Simulation summary

formula; symmetry; theory; result
C14H14ClN; P-1; r2SCAN+rVV10; "average QTAIM atomic volume of C 9.3 Å³; average QTAIM atomic volume of H 6.5 Å³; average QTAIM atomic volume of N 15.6 Å³; average QTAIM atomic volume of Cl 30.0 Å³"
Mn2Fe3Nb(PO4)6; R3; r2SCAN+U; "average QTAIM atomic volume of Mn 11.7 Å³; average QTAIM atomic volume of Fe 7.5 Å³; average QTAIM atomic volume of Nb 8.9 Å³; average QTAIM atomic volume of P 2.8 Å³; average QTAIM atomic volume of O 15.6 Å³"
Zr3NiPdAuAl3; P-6; DFT-r2SCAN; "average QTAIM atomic volume of Zr 14.5 Å³; average QTAIM atomic volume of Ni 25.0 Å³; average QTAIM atomic volume of Pd 26.9 Å³; average QTAIM atomic volume of Au 29.6 Å³; average QTAIM atomic volume of Al 10.5 Å³"
CeI2Br; P21/m; r2SCAN+U; "average QTAIM atomic volume of Ce 21.5 Å³; average QTAIM atomic volume of I 44.2 Å³; average QTAIM atomic volume of Br 32.7 Å³"
GaCr3S6; P3m1; DFT-r2SCAN; "average QTAIM atomic volume of Ga 13.0 Å³; average QTAIM atomic volume of Cr 9.6 Å³; average QTAIM atomic volume of S 23.8 Å³"
Ba2MnNbO6; C2/c; r2SCAN+U; "average QTAIM atomic volume of Ba 21.0 Å³; average QTAIM atomic volume of Mn 8.0 Å³; average QTAIM atomic volume of Nb 8.9 Å³; average QTAIM atomic volume of O 12.6 Å³"
Ti5GaAs2; I4/mcm; DFT-r2SCAN; "average QTAIM atomic volume of Ti 11.9 Å³; average QTAIM atomic volume of Ga 19.8 Å³; average QTAIM atomic volume of As 23.2 Å³"
Sc2O(TeO3)2; C2/c; DFT-r2SCAN; "average QTAIM atomic volume of Sc 8.8 Å³; average QTAIM atomic volume of Te 19.1 Å³; average QTAIM atomic volume of O 15.7 Å³"
C10H8CdClN3O2; P-1; r2SCAN+rVV10; "average QTAIM atomic volume of Cd 16.2 Å³; average QTAIM atomic volume of C 9.6 Å³; average QTAIM atomic volume of O 17.7 Å³; average QTAIM atomic volume of N 12.2 Å³; average QTAIM atomic volume of H 6.2 Å³; average QTAIM atomic volume of Cl 32.2 Å³"
PbWO3(SeO3); P-1; DFT-r2SCAN; "average QTAIM atomic volume of Pb 21.0 Å³; average QTAIM atomic volume of W 9.3 Å³; average QTAIM atomic volume of Se 15.2 Å³; average QTAIM atomic volume of O 14.5 Å³"
Ca2NiRuGe2; P-4m2; DFT-r2SCAN; "average QTAIM atomic volume of Ca 14.9 Å³; average QTAIM atomic volume of Ni 14.4 Å³; average QTAIM atomic volume of Ru 19.4 Å³; average QTAIM atomic volume of Ge 26.9 Å³"
Gd2Pt4ZnSi3; P-4m2; DFT-r2SCAN; "average QTAIM atomic volume of Gd 16.8 Å³; average QTAIM atomic volume of Pt 23.4 Å³; average QTAIM atomic volume of Zn 12.2 Å³; average QTAIM atomic volume of Si 12.1 Å³"
KTlCu2Br4; I222; r2SCAN+rVV10; "average QTAIM atomic volume of K 21.0 Å³; average QTAIM atomic volume of Tl 30.1 Å³; average QTAIM atomic volume of Cu 18.2 Å³; average QTAIM atomic volume of Br 35.6 Å³"
Ca2Cu4AlGe3; P-4m2; DFT-r2SCAN; "average QTAIM atomic volume of Ca 13.4 Å³; average QTAIM atomic volume of Cu 17.3 Å³; average QTAIM atomic volume of Al 10.9 Å³; average QTAIM atomic volume of Ge 21.3 Å³"
TlCuTcF6; P312; DFT-r2SCAN; "average QTAIM atomic volume of Tl 32.2 Å³; average QTAIM atomic volume of Cu 12.7 Å³; average QTAIM atomic volume of Tc 10.8 Å³; average QTAIM atomic volume of F 15.7 Å³"
Sc3CuS; Cmcm; DFT-r2SCAN; "average QTAIM atomic volume of Sc 13.7 Å³; average QTAIM atomic volume of Cu 31.3 Å³; average QTAIM atomic volume of S 24.9 Å³"
Mg3Ag4Ge; I4/mmm; DFT-r2SCAN; "average QTAIM atomic volume of Mg 6.2 Å³; average QTAIM atomic volume of Ag 25.5 Å³; average QTAIM atomic volume of Ge 21.4 Å³"
SrPt2As2; P21/c; DFT-r2SCAN; "average QTAIM atomic volume of Sr 17.7 Å³; average QTAIM atomic volume of Pt 22.6 Å³; average QTAIM atomic volume of As 18.7 Å³"
MgPdF6; P-31c; DFT-r2SCAN; "average QTAIM atomic volume of Mg 4.6 Å³; average QTAIM atomic volume of Pd 10.2 Å³; average QTAIM atomic volume of F 13.2 Å³"
CuAs7PS7Cl; P21/c; r2SCAN+rVV10; "average QTAIM atomic volume of Cu 14.0 Å³; average QTAIM atomic volume of As 24.6 Å³; average QTAIM atomic volume of P 14.8 Å³; average QTAIM atomic volume of S 28.3 Å³; average QTAIM atomic volume of Cl 26.7 Å³"
BaCaPd2As2; P-3m1; DFT-r2SCAN; "average QTAIM atomic volume of Ba 26.7 Å³; average QTAIM atomic volume of Ca 13.9 Å³; average QTAIM atomic volume of Pd 24.0 Å³; average QTAIM atomic volume of As 26.7 Å³"
MgGaSn2; P4/mmm; DFT-r2SCAN; "average QTAIM atomic volume of Mg 8.1 Å³; average QTAIM atomic volume of Ga 20.2 Å³; average QTAIM atomic volume of Sn 32.5 Å³"
BiIn3Te2; I4/mmm; r2SCAN+rVV10; "average QTAIM atomic volume of Bi 35.1 Å³; average QTAIM atomic volume of In 23.6 Å³; average QTAIM atomic volume of Te 36.4 Å³"
Li4LaCu3F12; Im-3; r2SCAN+U; "average QTAIM atomic volume of Li 2.7 Å³; average QTAIM atomic volume of La 16.2 Å³; average QTAIM atomic volume of Cu 11.0 Å³; average QTAIM atomic volume of F 12.1 Å³"
RbCdPO4; P21/m; DFT-r2SCAN; "average QTAIM atomic volume of Rb 26.3 Å³; average QTAIM atomic volume of Cd 14.7 Å³; average QTAIM atomic volume of P 2.8 Å³; average QTAIM atomic volume of O 16.1 Å³"
C12H18Cd3N12O2S4; P-1; r2SCAN+rVV10; "average QTAIM atomic volume of Cd 17.0 Å³; average QTAIM atomic volume of C 8.3 Å³; average QTAIM atomic volume of O 15.2 Å³; average QTAIM atomic volume of N 12.4 Å³; average QTAIM atomic volume of H 5.7 Å³; average QTAIM atomic volume of S 30.8 Å³"
ordered Zr0.75Ti0.25Ru; Pmmm; DFT-r2SCAN; "average QTAIM atomic volume of Zr 12.8 Å³; average QTAIM atomic volume of Ti 9.9 Å³; average QTAIM atomic volume of Ru 21.2 Å³"
ScPt3In2; Cmmm; DFT-r2SCAN; "average QTAIM atomic volume of Sc 9.8 Å³; average QTAIM atomic volume of Pt 21.8 Å³; average QTAIM atomic volume of In 15.3 Å³"
Cu3OF5; P-1; DFT-r2SCAN; "average QTAIM atomic volume of Cu 8.5 Å³; average QTAIM atomic volume of O 12.6 Å³; average QTAIM atomic volume of F 12.1 Å³"
MgPt7As2; I4/mmm; DFT-r2SCAN; "average QTAIM atomic volume of Mg 5.0 Å³; average QTAIM atomic volume of Pt 18.8 Å³; average QTAIM atomic volume of As 13.1 Å³"
Ba2Sr2Mg3; R-3m; DFT-r2SCAN; "average QTAIM atomic volume of Ba 38.2 Å³; average QTAIM atomic volume of Sr 33.7 Å³; average QTAIM atomic volume of Mg 56.6 Å³"
CaSi(PO4)2; P-3; DFT-r2SCAN; "average QTAIM atomic volume of Ca 12.6 Å³; average QTAIM atomic volume of Si 2.4 Å³; average QTAIM atomic volume of P 2.7 Å³; average QTAIM atomic volume of O 13.5 Å³"